## LaFeCo in Imma, orthorhombic, at the lattice parameters of ScFeCo
DFT (r2SCAN) results
near-Fermi-level density of states (DOS, window half-width ≈ 0.2 eV): 0.965 states/eV per atom
spin polarisation near the Fermi level: -53.48 %
highest spin moment of any atom: 2.206 Bohr magnetons

## Sc3RhAl3Si2 in P-62m, (10-10) surface, 11.4 Å film
r²SCAN+rVV10 results
near-Fermi-level density of states (DOS, window half-width ≈ 0.2 eV): 0.400 states/eV per atom

## BaSr3Pd in I4mm, tetragonal
hybrid DFT (HSE06) results
near-Fermi-level density of states (DOS, window half-width ≈ 0.2 eV): 0.611 states/eV per atom

## Cr3Al in Pm-3n, cubic
BEEF-vdW results
near-Fermi-level density of states (DOS, window half-width ≈ 0.2 eV): 0.745 states/eV per atom
polycrystalline shear modulus in the Voigt-Reuss-Hill approximation: 121.2 GPa
E_Hill: 304.7 GPa
c11: 410.9 GPa
c12: 108.2 GPa
c44: 104.4 GPa

## ordered W0.375Mo0.625 in P-4m2, tetragonal, at the lattice parameters of Ta3Mo5
DFT (PBEsol) results
remark: doubtful: the average over energy may be far from the value at the Fermi level itself, and can even change the other way
near-Fermi-level density of states (DOS, window half-width ≈ 0.2 eV): 0.576 states/eV per atom

## alpha-TiPd
DFT (r2SCAN) results
near-Fermi-level density of states (DOS, window half-width ≈ 0.2 eV): 1.034 states/eV per atom
mean magnitude of the group velocity on the Fermi surface: 3.186 10⁵ m/s

## ordered TaZrGe0.5Si0.5 in P4mm, tetragonal
mBEEF results
near-Fermi-level density of states (DOS, window half-width ≈ 0.2 eV): 0.623 states/eV per atom

## HfZrMoIr in F-43m
BEEF-vdW results
near-Fermi-level density of states (DOS, window half-width ≈ 0.2 eV): 0.888 states/eV per atom
mean magnitude of the group velocity on the Fermi surface: 3.759 10⁵ m/s
polycrystalline shear modulus in the Voigt-Reuss-Hill approximation: 82.93 GPa
E_Hill: 216.0 GPa
c11: 320.9 GPa
c12: 112.8 GPa

## Ti3PtAu2 in P4/mmm, tetragonal, at the lattice parameters of Sc3PtAu2
DFT (r2SCAN) results
near-Fermi-level density of states (DOS, window half-width ≈ 0.2 eV): 1.679 states/eV per atom

## YZr2Rh4Zn in R-3m, on the lattice of ScZr2Rh4Zn
DFT (PBEsol) results
near-Fermi-level density of states (DOS, window half-width ≈ 0.2 eV): 0.690 states/eV per atom

## La3CoAl3Si2 in P-62m, hexagonal
DFT (r2SCAN) results
near-Fermi-level density of states (DOS, window half-width ≈ 0.2 eV): 0.371 states/eV per atom

## Mg3Zn2 in Immm, (100) surface, 4.4 Å film
MS0 results
remark: doubtful
near-Fermi-level density of states (DOS, window half-width ≈ 0.2 eV): 0.398 states/eV per atom

## V2NiPd5 in I4/mmm
vdW-DF2 results
near-Fermi-level density of states (DOS, window half-width ≈ 0.2 eV): 1.350 states/eV per atom
spin polarisation near the Fermi level: 87.05 %
highest spin moment of any atom: 1.470 Bohr magnetons

## H2V2O5 in C2/m, monoclinic, (100) surface plane, film 6.0 angstroms in thickness
GAM results
near-Fermi-level density of states (DOS, window half-width ≈ 0.2 eV): 0.365 states/eV per atom
spin polarisation near the Fermi level: 100 %
highest spin moment of any atom: 1.117 Bohr magnetons

## NiCo2Sn2 in P3m1, trigonal
LDA (VWN) results
near-Fermi-level density of states (DOS, window half-width ≈ 0.2 eV): 0.986 states/eV per atom

## La2Au6Zn in P-3m1, trigonal
optB88-vdW results
near-Fermi-level density of states (DOS, window half-width ≈ 0.2 eV): 0.423 states/eV per atom